{"formula": "cubic gold", "sg": "Fm-3m, No. 225", "xc": "r2SCAN+rVV10", "conventional cell volume [Å³]": 68.92, "number of atoms in the cell": 4}
{"formula": "ZnIn2GeO6", "sg": "P-6m2", "xc": "LDA", "unit cell volume (10 atoms) [Å³]": 116.2}
{"formula": "hexagonal Ta-Au-Al compound TaAuAl", "sg": "P-62m, No. 189", "xc": "SevenNet-0 (machine-learned potential)", "volume of the unit cell (Z = 3) [Å³]": 152.3}
{"formula": "tetragonal Ca4Ti3O10 (calcium titanium oxide)", "sg": "I4/mmm, No. 139", "xc": "r²SCAN", "cell volume V (Z = 2) [Å³]": 404.2}